Computed values

Task: estimate the GGA-PBEsol result for trigonal Bi$_2$Ga$_2$Au$_5$Pd (P3m1) (remark: doubtful).
Answer: volume of the unit cell 209.3 Å³, number of formula units Z 1 and volume per atom 20.93 Å³

Task: estimate the SevenNet-l3i5 (machine-learned potential) result for orthorhombic AlGaZnO$_4$ (Imma).
Answer: volume of the unit cell 287.6 Å³, number of atoms in the cell 28 and volume per atom 10.27 Å³